compound	space group	method	result
MnReF6	R-3	r2SCAN+U	unit cell volume (hexagonal axes, 24 atoms) 338.9 Å³
Li6TiMn2F18	P-3m1	PBE+U	unit cell volume 293.2 Å³; number of atoms in the cell 27; volume per atom 10.86 Å³
bismuthinite (bismuth(III) sulfide)	-	r²SCAN	unit cell volume (Z = 4) 521.2 Å³
LuTiO3Cl	C2/m	r²SCAN	unit cell volume 346.1 Å³; number of formula units Z 4; volume per atom 14.42 Å³
K2Zr(PO4)2	P-3	r2SCAN+rVV10	unit cell volume (13 atoms) 205.1 Å³
cadmium germanium nitride	I-42d	r2SCAN+rVV10	unit cell volume (Z = 4) 207.0 Å³
MgIr3	Imm2	PBEsol	unit cell volume 114.0 Å³; number of atoms in the cell 8
RuCoNi2Si8	Cmmm	r²SCAN	unit cell volume (Z = 2) 318.1 Å³
Eu3Mn2AmO8	Amm2	r2SCAN+U	unit cell volume (28 atoms) 362.9 Å³
Al4GaB7N12	P3m1	PBEsol	unit cell volume 187.5 Å³; number of formula units Z 1; volume per atom 7.811 Å³
MgPd6In	P-6m2	r²SCAN	unit cell volume 125.3 Å³; number of formula units Z 1
Ti4AlCN2	P-6m2	GFN1-xTB (tight binding)	unit cell volume (8 atoms) 85.44 Å³